Calculated properties

When pyrochlore lutetium stannate is calculated with DFT (r2SCAN), the gravimetric heat capacity (T = 300 K) is 0.311 J g⁻¹ K⁻¹. When alpha-manganese sulfide in Fm3̄m is calculated with DFT (r2SCAN), the gravimetric heat capacity (T = 300 K) is 0.549 J g⁻¹ K⁻¹. When gallium monoxide (GaO) in P4₁2₁2 is calculated with DFT (r2SCAN), the gravimetric heat capacity (T = 300 K) is 0.455 J g⁻¹ K⁻¹. When BeSiAsP in Cc is calculated with DFT (r2SCAN), the gravimetric heat capacity (T = 300 K) is 0.550 J g⁻¹ K⁻¹. When Ag₂HgGeS₄ in I4̄2m is calculated with DFT (r2SCAN), the gravimetric heat capacity (T = 300 K) is 0.300 J g⁻¹ K⁻¹. We ran DFT (r2SCAN) on M-type GdTaO4 in C2/c and found that its gravimetric heat capacity (T = 300 K) is 0.290 J g⁻¹ K⁻¹. We ran DFT (r2SCAN) on scandium aluminate perovskite in Pnma and found that its gravimetric heat capacity (T = 300 K) is 0.737 J g⁻¹ K⁻¹. When Mo₂Se₃S in P3m1 is calculated with r²SCAN+rVV10, the gravimetric heat capacity (T = 300 K) is 0.292 J g⁻¹ K⁻¹.